First-principles data

| Formula | Symmetry | Case | Theory | ER of the wire-grid polarizer (WGP) at 365 nm [dB] | TM transmittance of the wire-grid polarizer at 365 nm [%] |
|---|---|---|---|---|---|
| YBiCr2O8 | F222 | gap: own, wavelength: 365, period: 100, width: 30, height: 150 | Meep, on r2SCAN+U | 5.3 | 85 |
| Mn2CoSn3 | Cmmm | - | Meep, on r2SCAN | 23.7 | 65 |
| Sc6As5Te | P6_3/mmc | - | Meep, on r2SCAN | 27.7 | 65 |
| MnV2TeO7 | P-1 | gap: own, wavelength: 365, period: 100, width: 30, height: 150 | Meep, on r2SCAN | 4.9 | 83 |
| Ho5SiS5 | C2/m | - | Meep, on r2SCAN | 10.7 | 77 |
| Fe6CoGe | Fm-3m | - | Meep, on r2SCAN | 29.0 | 67 |
| Ca5Al2Sb6 | Pbam | - | Meep, on r2SCAN with the gap of HSE06 | 57.4 | 58 |
| ScHf4N4 | I4/m | - | Meep, on r2SCAN | 14.7 | 59 |
| Gd3ONSe2 | C2/m | - | Meep, on r2SCAN with the gap of HSE06 | 3.8 | 90 |
| ZrSb | Cmcm | - | Meep, on r2SCAN | 33.2 | 64 |
| RhAg7 | Fm-3m | - | Meep, on r2SCAN | 17.0 | 62 |
| Tb2RuPt | P4/mmm | - | Meep, on r2SCAN | 24.9 | 65 |